First-principles data

Formula & Symmetry & System & Method & Remark & Result \\
\hline
2H-MoSe2 & P63/mmc & - & r2SCAN+D4 & - & interlayer sliding barrier 2.30 meV/Å^2; barrier height for layer gliding (at the higher-barrier gap where there are two) 2.30 meV/Å^2 \\
triclinic WCoCuTlO$_6$ & P1 & - & r2SCAN+U & - & ΔH$_f$ -1.43 eV per atom \\
rhombohedral HfSiC$_2$ & R3m & under biaxial strain of +1.2% in the (0001) plane & r2SCAN & - & energy relative to the unstrained structure 4.004 meV/atom; mean in-plane normal stress in the tension-positive convention 3.978 GPa \\
tetragonal ordered Mg$_{0.5}$Zn$_{0.5}$O & P4/mmm & under biaxial strain of +1.6% in the (110) plane & PBEsol & - & volume 9.7 Å³/atom \\
trigonal AlGa$_5$Sb$_6$ & P3m1 & - & WC & doubtful: the gap is so narrow that the bands may be crossed or inverted & calculated direct band gap 0.090 eV \\
LiCaBi & Pnma & - & r2SCANh & - & ΔH$_f$ -1.00 eV per atom \\
trigonal CdBeSSe & P3m1 & - & PBEsol on HSE06 bands + SOC & - & isotropic average of the electron mobility at room temperature 337.3 cm²/Vs; mobility of electrons within the basal plane at room temperature 274.4 cm²/Vs; c-axis component of the electron mobility tensor at room temperature 463.2 cm²/Vs; electron mobility μ$_n$ (avg. in strained plane, T = 300 K) 274.4 cm²/Vs; electron mobility μ$_e$ normal to the strain plane at room temperature 463.2 cm²/Vs; hole mobility at room temperature averaged over x, y and z 63.26 cm²/Vs \\
Zn-doped GaAs (10^19.5 cm⁻³) grown at 550 °C with an anion share of 0.3 & - & - & r2SCAN & - & log₁₀ of the hole density in cm⁻³ 19.50; acceptor level above the valence band maximum 0.0222 eV; chemical potential excess over saturation -0.181 eV \\
cubic Cs$_2$LiFeC$_6$N$_6$ & Fm$\bar{3}$m & - & r2SCAN+rVV10 & the magnetic order is undecided & maximum atomic magnetic moment μ$_{max}$ 0.85 μB; μ$_{0M}$ 0.04 T; ferromagnetic stabilization energy relative to the lowest competing magnetic order 0.0 meV per magnetic atom \\
FeCoAl & P-3m1 & - & r2SCAN & - & net magnetic moment μ 1.20 μB per atom \\
rutile SnO$_2$ & P4$_2$/mnm & under biaxial strain of -1% in the (001) plane & r2SCAN & - & energy relative to the unstrained structure 2.779 meV/atom; mean in-plane normal stress in the tension-positive convention -3.399 GPa \\
trigonal WVRbBr$_6$ & P3m1 & - & r2SCAN+U+rVV10 & - & volume 33.3 Å³/atom \\